Simulation summary

The Zn 2p3/2 core level of brannerite-type ZnV2O6 (C2/m) was studied in HSE06, where its binding energy from the valence band top equals 1016.17 eV.
Within HSE06, the Nb 3d5/2 core level of ferroelectric LiNbO3 (R3c) is found to have a binding energy from the valence band top of 202.68 eV.
The Cu 2p3/2 XPS peak of delafossite copper aluminum oxide (R-3m) was studied in HSE06, where its binding energy from the valence band top equals 929.56 eV.
Within HSE06, the S 2p3/2 core level of YPS4 (I41/acd) is found to have a binding energy from the valence band top of 160.32 eV.